Calculated properties

r2SCAN+rVV10 gives Bi2Mg2Na (C2/m) (wavelength: 633, thickness: 10) a lowest plasma energy ħω_p over all polarisations of 0.49 eV, a second-highest principal plasma energy divided by the highest of 0.12, an energy width ΔE of the transparent range above the lowest plasmon resonance of 0.00 eV, an optical reflectivity at a wavelength of 633 nm of 51 %, a plasmonic figure of merit −ε′/ε″ at 633 nm of 0.00 and a CIE L* of 72.
r2SCAN gives Sc3Y2S6 (C2/m) a lowest plasma energy ħω_p over all polarisations of 3.90 eV, a second-highest principal plasma energy divided by the highest of 0.90, an α_sol (flat surface) of 53 %, a daylight transmittance at a film thickness of 200 nm of 8 %, a plasmonic figure of merit −ε′/ε″ at 555 nm of 0.00 and an optical reflectivity at a wavelength of 555 nm of 8 %.